Computed values

| Compound | Space group | Case | Method | Remark | Result |
|---|---|---|---|---|---|
| TaPt2Ni | Pmmn | (100) surface, 4.4 Å film | PBEsol+DMFT | - | electronic specific heat coefficient C$_{el}$/T 12.160 mJ/(mol K²) |
| L12 Ni$_{3}$Ge | - | - | r2SCAN, harmonic | - | edge wavenumber ratio ν$_{high}$/ν$_{low}$ for the first gap in the r2SCAN lattice vibration spectrum (1 in the absence of a gap) 1; zero-point vibrational energy (ZPVE) from the r2SCAN meta-GGA 36.0 meV per atom; vibrational contribution to the entropy at 298 K using the r²SCAN functional 115.6 J/(mol K) |
| Nb$_{2}$V$_{2}$W$_{3}$ | C2/m | - | r2SCAN | - | distance to the convex hull 68 meV per atom; E$_{coh}$ 6.60 eV/atom; N(E$_{F}$) 0.77 per eV per atom; unrenormalised electronic heat capacity coefficient 12.67 mJ/(mol K²); D$_{calc}$ 12.64 g cm⁻³; formation energy per atom including spin-orbit coupling -0.003 eV/atom |
| Hf$_{2}$VSnS$_{8}$ | P2/m | - | PBEsol+DMFT | - | electronic specific heat coefficient C$_{el}$/T 33.22 mJ/(mol K²) |
| Cu$_{2}$ZnSnSe$_{3}$S | Cm | - | r2SCAN | - | 50 K vibrational entropy 40.8 J/(mol K); 100 K vibrational entropy 111.2 J/(mol K); 200 K vibrational entropy 220.0 J/(mol K); 298 K vibrational entropy 293.6 J/(mol K); 600 K vibrational entropy 428.8 J/(mol K); 1000 K vibrational entropy 529.6 J/(mol K) |
| LaNiSn$_{2}$ | Cmcm | - | r2SCAN | - | distance to the convex hull 0.0 meV per atom; E$_{coh}$ 4.47 eV/atom; N(E$_{F}$) 0.47 per eV per atom; unrenormalised electronic heat capacity coefficient 4.44 mJ/(mol K²); D$_{calc}$ 7.67 g cm⁻³; formation energy per atom including spin-orbit coupling -0.699 eV/atom |
| HfZrGe | I4/mmm | - | r2SCAN | - | distance to the convex hull 84 meV per atom; E$_{coh}$ 5.99 eV/atom; N(E$_{F}$) 0.61 per eV per atom; unrenormalised electronic heat capacity coefficient 4.32 mJ/(mol K²); D$_{calc}$ 9.61 g cm⁻³; formation energy per atom including spin-orbit coupling -0.680 eV/atom |
| YCr2Al20 | Fd-3m | - | r2SCAN | - | 50 K vibrational entropy 28 J/(mol K); 100 K vibrational entropy 136 J/(mol K); 200 K vibrational entropy 382 J/(mol K); 298 K vibrational entropy 575 J/(mol K); 600 K vibrational entropy 950 J/(mol K); 1000 K vibrational entropy 1237 J/(mol K) |
| full-Heusler Rh$_{2}$MnSb | Fm-3m | - | r2SCAN | - | distance to the convex hull 61 meV per atom; E$_{coh}$ 4.63 eV/atom; N(E$_{F}$) 0.61 per eV per atom; unrenormalised electronic heat capacity coefficient 5.72 mJ/(mol K²); D$_{calc}$ 10.25 g cm⁻³; formation energy per atom including spin-orbit coupling -0.460 eV/atom |
| LaCu2Sn | Pmmn | - | r2SCAN | - | distance to the convex hull 91 meV per atom; E$_{coh}$ 4.16 eV/atom; N(E$_{F}$) 0.43 per eV per atom; unrenormalised electronic heat capacity coefficient 4.08 mJ/(mol K²); D$_{calc}$ 7.60 g cm⁻³; formation energy per atom including spin-orbit coupling -0.410 eV/atom |
| La$_{2}$Ni$_{4}$ZnGa$_{3}$ | P-4m2 | - | PBEsol+DMFT | - | electronic specific heat coefficient C$_{el}$/T 21.34 mJ/(mol K²) |
| melilite-type Ba$_{2}$CuGe$_{2}$O$_{7}$ | - | - | r2SCAN | - | molar heat capacity at constant volume at 50 K 64 J/(mol K); molar heat capacity at constant volume at 100 K 127 J/(mol K); molar heat capacity at constant volume at 200 K 198 J/(mol K); molar heat capacity at constant volume at 298 K 236 J/(mol K); molar heat capacity at constant volume at 600 K 278 J/(mol K); molar heat capacity at constant volume at 1000 K 292 J/(mol K) |
| Cu2Ru3O8 | C2/m | - | r2SCAN | - | molar heat capacity at constant volume at 50 K 29 J/(mol K); molar heat capacity at constant volume at 100 K 88 J/(mol K); molar heat capacity at constant volume at 200 K 190 J/(mol K); molar heat capacity at constant volume at 298 K 246 J/(mol K); molar heat capacity at constant volume at 600 K 300 J/(mol K); molar heat capacity at constant volume at 1000 K 316 J/(mol K) |
| CoPtCu10 | C2/m | at 1.5 GPa | PBEsol+DMFT | - | electronic specific heat coefficient C$_{el}$/T 50.89 mJ/(mol K²) |
| ZrNiCuAl | P6$_{3}$mc | - | r2SCAN | - | distance to the convex hull 8 meV per atom; E$_{coh}$ 4.98 eV/atom; N(E$_{F}$) 0.52 per eV per atom; unrenormalised electronic heat capacity coefficient 4.88 mJ/(mol K²); D$_{calc}$ 6.71 g cm⁻³ |
| a-Si$_{0.392}$C$_{0.486}$N$_{0.122}$:H (26 at.% H, mass density 1.934 g cm⁻³) | - | - | r2SCAN+rVV10 | a learned potential made the glass | phonon contribution to the entropy at 300 K 1.097 k_B per atom; zero-point vibrational energy (ZPVE) 155 meV per atom |
| Y$_{4}$Ga$_{2}$N | I4/mmm | - | r2SCAN | - | distance to the convex hull 83 meV per atom; E$_{coh}$ 4.79 eV/atom; N(E$_{F}$) 0.44 per eV per atom; unrenormalised electronic heat capacity coefficient 7.21 mJ/(mol K²); D$_{calc}$ 5.18 g cm⁻³ |
| A15 V$_{3}$Sb | - | - | r2SCAN | - | distance to the convex hull 0.0 meV per atom; E$_{coh}$ 4.42 eV/atom; N(E$_{F}$) 0.42 per eV per atom; unrenormalised electronic heat capacity coefficient 4.00 mJ/(mol K²); D$_{calc}$ 7.73 g cm⁻³; formation energy per atom including spin-orbit coupling -0.276 eV/atom |
| CaMn6P4 | P-6m2 | - | r2SCAN | - | distance to the convex hull 84 meV per atom; E$_{coh}$ 3.85 eV/atom; N(E$_{F}$) 0.52 per eV per atom; unrenormalised electronic heat capacity coefficient 13.4 mJ/(mol K²); D$_{calc}$ 5.09 g cm⁻³ |
| Co$_{2}$FeGe | P4/mmm | - | r2SCAN | - | distance to the convex hull 115 meV per atom; E$_{coh}$ 4.59 eV/atom; N(E$_{F}$) 0.23 per eV per atom; unrenormalised electronic heat capacity coefficient 2.16 mJ/(mol K²); D$_{calc}$ 8.67 g cm⁻³ |
| Ba4SI3 | R-3m | - | a learned potential, harmonic, on a structure that the potential relaxed and DFT didn't | - | upper edge divided by lower edge of the lowest-frequency gap in the phonon spectrum computed with a machine-learning force field (1 without a gap) 1.55; zero-point energy from a machine-learned potential 17.4 meV per atom; vibrational entropy at 298 K from a machine-learning potential 387.2 J/(mol K) |
| Ba$_{2}$ScSnO$_{6}$ | Fm-3m | - | PBEsol | - | lowest zone-center optical phonon frequency (negative if imaginary) 83.19 1/cm; directionally averaged linear coefficient of thermal expansion (CTE) at 300 K 9.069 10⁻⁶/K; mean Gruneisen parameter ⟨γ⟩ (300 K) 1.504; heat capacity at 300 K under constant pressure 218.0 J/(mol K); absolute entropy at 298.15 K 259.8 J/(mol K) |
| Ti$_{5}$InBi$_{2}$ | I4/mcm | - | r2SCAN | - | distance to the convex hull 24 meV per atom; E$_{coh}$ 4.03 eV/atom; N(E$_{F}$) 0.82 per eV per atom; unrenormalised electronic heat capacity coefficient 15.52 mJ/(mol K²); D$_{calc}$ 8.23 g cm⁻³; formation energy per atom including spin-orbit coupling -0.201 eV/atom |
| ilmenite CdSnO$_{3}$ | - | - | r2SCAN | - | directionally averaged linear coefficient of thermal expansion (CTE) at 300 K 6.868 10⁻⁶/K; mean Gruneisen parameter ⟨γ⟩ (300 K) 1.214; heat capacity at 300 K under constant pressure 99.30 J/(mol K); absolute entropy at 298.15 K 106.95 J/(mol K) |
| Hf6NiGe2 | P-62m | +0.5% uniaxial strain along [0001] | PBEsol+DMFT | - | electronic specific heat coefficient C$_{el}$/T 19.530 mJ/(mol K²) |
| KIrV2O8 | C2/m | - | r2SCAN | - | distance to the convex hull 47 meV per atom; E$_{coh}$ 5.33 eV/atom; N(E$_{F}$) 0.15 per eV per atom; unrenormalised electronic heat capacity coefficient 4.3 mJ/(mol K²); D$_{calc}$ 4.08 g cm⁻³; formation energy per atom including spin-orbit coupling -2.000 eV/atom |
| CrNi$_{2}$Ir | Pmm2 | - | r2SCAN | - | distance to the convex hull 83 meV per atom; E$_{coh}$ 5.02 eV/atom; N(E$_{F}$) 0.91 per eV per atom; unrenormalised electronic heat capacity coefficient 8.52 mJ/(mol K²); D$_{calc}$ 12.5 g cm⁻³; formation energy per atom including spin-orbit coupling -0.046 eV/atom |
| Na$_{2}$MnGeO$_{4}$ | Pc | - | harmonic phonons (r2SCAN, with PBEsol+U's Born charges) | - | edge wavenumber ratio ν$_{high}$/ν$_{low}$ for the first gap in the r2SCAN lattice vibration spectrum (1 in the absence of a gap) 1.03; zero-point vibrational energy (ZPVE) from the r2SCAN meta-GGA 61.1 meV per atom; vibrational contribution to the entropy at 298 K using the r²SCAN functional 176.8 J/(mol K); C$_{V}$(298 K) from r2SCAN harmonic phonons 157.6 J/(mol K) |
| LaPd$_{6}$B | R-3m | - | r2SCAN | - | distance to the convex hull 76 meV per atom; E$_{coh}$ 4.81 eV/atom; N(E$_{F}$) 0.34 per eV per atom; unrenormalised electronic heat capacity coefficient 6.32 mJ/(mol K²); D$_{calc}$ 9.48 g cm⁻³ |
| ScTi$_{4}$N$_{6}$ | Cmcm | - | r2SCAN | - | distance to the convex hull 5 meV per atom; E$_{coh}$ 6.52 eV/atom; N(E$_{F}$) 0.15 per eV per atom; unrenormalised electronic heat capacity coefficient 4.0 mJ/(mol K²); D$_{calc}$ 4.80 g cm⁻³ |
| Pb$_{2}$SrS$_{3}$ | P-3m1 | - | PET-OMAD-S (machine-learned potential) | - | lowest zone-center optical phonon frequency (negative if imaginary) 42.13 1/cm; directionally averaged linear coefficient of thermal expansion (CTE) at 300 K 19.18 10⁻⁶/K; α$_{⊥c}$(300 K) 19.65 10⁻⁶/K; linear thermal expansivity along c at 300 K 18.22 10⁻⁶/K; mean Gruneisen parameter ⟨γ⟩ (300 K) 1.992; heat capacity at 300 K under constant pressure 149.28 J/(mol K) |
| B$_{5}$N$_{3}$P$_{2}$ | Imm2 | - | PBEsol | - | lowest zone-center optical phonon frequency (negative if imaginary) 271.6 1/cm; directionally averaged linear coefficient of thermal expansion (CTE) at 300 K 2.874 10⁻⁶/K; mean Gruneisen parameter ⟨γ⟩ (300 K) 0.856; heat capacity at 300 K under constant pressure 119.0 J/(mol K); absolute entropy at 298.15 K 67.43 J/(mol K) |